First-principles data

A15 Mo3Sn was studied in HISS, where its density of states within about 0.4 eV of the Fermi energy equals 0.431 states/eV per atom.
Within r²SCAN + SOC, AuSeO3 (P-1) (remark: The undoped crystal's own electrons and holes change the coefficient by 10 μV/K or more up to 10¹⁸ per cm³ at 900 K, and the second set's often at heavier doping and lower temperature too. Those values hang on the gap, and on giving electrons and holes the same relaxation time. r2SCAN usually makes a gap too narrow. HSE06 gives these bands a gap of 2.17 eV) is found to have an intrinsic carrier conc. (T = 600 K) of 5.2e+15 cm^-3 and an intrinsic carrier conc. (T = 900 K) of 5.9e+17 cm^-3.
Li2CrVS4 (C2/m, #12) was studied in r2SCAN meta-GGA, where its largest magnetic moment from the spin density integrated over an atomic sphere equals 2.68 μ_B.
The (10-10) surface of MgNi2In (P63/mmc) (11.1 Å film) was studied in DFT (PBEsol), where its WF equals 4.54 eV.
NaTlCdF6 (P42nm, #102) was studied in r2SCAN meta-GGA, where its valence-band hole effective mass within the ab plane equals 2.5 m₀ and its c-axis hole effective mass equals 6.8 m₀.
BaIrO3 (C2/c, #15) was studied in r2SCAN meta-GGA, where its E_form equals -1.79 eV atom⁻¹.
NbPd2Al3 (P4/mmm) was studied in DFT (PBEsol), where its lowest zone-centre optic mode frequency (negative when imaginary) equals 88.10 cm^-1.
Within r²SCAN+rVV10, CuTa2Se5 (Cmcm) is found to have a Ta quadrupolar coupling constant CQ (absolute value) of 1361 MHz and a position of the highest-frequency peak in the tantalum NQR spectrum of 277 MHz.
Within r2SCAN meta-GGA, YMgNi (Pmma, #51) is found to have a hyperbolic bandwidth of 0.00 eV and an interband ε2 averaged over 800–2500 nm of 44.
Within r2SCAN meta-GGA, Ca2Cu (C2/m, #12) is found to have an orbital-resolved DOS at EF for Ca 3d (eV⁻¹ per Ca atom) of 0.62 and an orbital-resolved DOS at EF for Cu 3d (eV⁻¹ per Cu atom) of 0.056.
Ba6Y2W3O18 (R-3m) (at 300 K) was studied in r2SCAN meta-GGA, where its median mean free path of heat-carrying phonons equals 7.9 nm, its median vg of heat-carrying phonons equals 2.2 km/s and its median phonon scattering time for heat-carrying modes equals 4.0 ps.
Ni(001) on SrHfO3(001) (orthorhombic perovskite structure) was studied in r²SCAN+rVV10 (remark: this method failed a lab check: a work of adhesion's change between two substrates), where its separation work equals 1.79 J/m², its adhesion work (no more than twice the surface energy of the metal) equals 1.79 J/m² and its contact angle equals 113 deg.
Within r²SCAN+U, MnFeO3 (Ibca) is found to have an energy above the ground-state hull of 17 meV/atom and a theoretical density of 5.00 g/cm3. Measurements on MnFeO3 (bixbyite, Ia-3) find a density of 4.945 g/cm³.
Within AM05, wurtzite MgTe is found to have a theoretical direct band gap of 2.449 eV. When it is measured, the band gap is 3.49 eV (β, wurtzite, direct).
Within r2SCAN meta-GGA, TbNi2Si2 (I4/mmm, #139) is found to have a theoretical density of 7.45 g/cm3, a signed distance to the hull of all other phases (positive above) of -58 meV/atom and a density of states at the Fermi energy of 0.60 per eV per atom.
La on Ba's site in BaTi2F10 (C2/c) was studied in r²SCAN with HSE06 band edges (remark: further charges may be stable; Its formation energy is below zero at every Fermi level, so either the crystal takes up this defect in bulk, or a competing phase that would limit it isn't listed), where its zero-phonon energy for hole capture at a centre of charge 0 equals 4.49 eV, its relaxation energy E_rel (hole capture, initial charge 0) equals 1.31 eV, its ⟨ħω⟩ (h⁺ capture, initial q = 0) equals 65 meV, its lower-bound estimate of the Huang–Rhys parameter S for hole trapping in charge state 0 equals 20.2, its classical barrier height Eb for nonradiative h⁺ capture at q = 0 equals 1.94 eV and its peak emission energy Eem for hole capture at charge 0 (if radiative) equals 3.18 eV.
VPtSi (P63/mmc, #194) was studied in r²SCAN + SOC, where its orbital moment of V for c-axis magnetisation equals 0.017 μ_B and its vanadium orbital moment m_orb for S ∥ a equals -0.012 μ_B.
Within r2SCAN meta-GGA, ZnN6 (C2, #5) is found to have a lattice parameter a of 10.97 Å, a b lattice parameter of 5.633 Å, a lattice constant c of 7.184 Å, a theoretical density of 2.516 g/cm3, an average distance from each atom to its closest neighbor of 1.279 Å and a lattice parameter β (conventional cell) of 117.4 deg.
Within r2SCAN meta-GGA, Ca4Pd4Sn3 (C2/c) is found to have a ρλ along the worst axis of 39.6 ×10⁻¹⁶ Ω m².
Ba2MgBiSb (Cmc21, #36) was studied in r²SCAN and r²SCAN+rVV10, where its refractive index na (E ∥ a) equals 3.116, its refractive index nb (E ∥ b) equals 3.013 and its refractive index for light polarized along the c axis equals 3.051.
a Ti5Si3(0001)/CdF2(111) junction was studied in r²SCAN+rVV10, where its minimum distance across the interface d_min equals 1.98 Å and its interfacial dipole energy equals -1.24 eV.
Within AM05, CuAlSnSe4 (I-4) is found to have a theoretical direct band gap of 0.362 eV.
Within r²SCAN+DMFT at 600 K with a fixed double counting, paramagnetic, ScMn6AlGe5 (P-6m2, #187) (double counting: fixed, kelvin: 600) is found to have a DMFT gap in the paramagnetic phase of 0.0 eV.
C6H16Cu2N2O12 (P-1, #2) was studied in r²SCAN+rVV10 shifted to the HSE06 gap, where its principal refractive index at 589 nm (53° from a) equals 1.46, its n (λ = 589 nm, E at 18° to b) equals 1.67 and its index of refraction at 589 nm for light polarized 28° from the c-axis equals 1.80.
a Ti2AlN(0001)/Pd3P2S8(0001) junction was studied in r²SCAN+rVV10 (remark: this method failed a lab check: work of separation), where its ideal work of separation (W_sep) equals 1.85 J/m².
YRh2Sn (Fm-3m, #225) was studied in r2SCAN meta-GGA, where its magnetic moment on the rhodium atom equals 0.38 μ_B and its magnetic moment on the tin atom equals 0.03 μ_B.
Within r2SCAN meta-GGA, CaAl12Si4O27 (P-3) is found to have a root-mean-square displacement of Ca along one axis at 0 K of 0.056 Å, a root-mean-square displacement of Al along one axis at 0 K of 0.041 Å, a root-mean-square displacement of Si along one axis at 0 K of 0.038 Å and a root-mean-square displacement of O along one axis at 0 K of 0.048 Å.
EuAgP4O12 (P21/c) was studied in r2SCAN meta-GGA, where its energy above the ground-state hull equals 0.0 meV/atom, its cohesive energy Ec equals 5.28 eV atom⁻¹ and its theoretical density equals 4.07 g/cm3.
Within r2SCAN meta-GGA, ZrCu7In5 (Imm2) is found to have a ρλ along the worst axis of 20.4 ×10⁻¹⁶ Ω m².
Fr2SnAs2S6 (P-3m1) was studied in r²SCAN+rVV10 shifted to the HSE06 gap, where its long-wavelength refractive index equals 2.38, its ε∞ equals 5.69, its index of refraction at 589 nm equals 2.81, its optical birefringence (λ → ∞) equals 0.297, its birefringence at 589 nm equals 0.734 and its direct absorption onset at α = 1 μm⁻¹ equals 2.02 eV.
Within r2SCAN meta-GGA, SrGaPO (P63mc, #186) (remark: signs depend on the cell's orientation) is found to have a SHG coefficient d33 of -5.87 pm/V and a SHG coefficient d31 of -1.14 pm/V.
Within DFT (PBEsol), CuRh2Te4 (Fd-3m, #227) is found to have a V/N of 23.3 Å³/atom.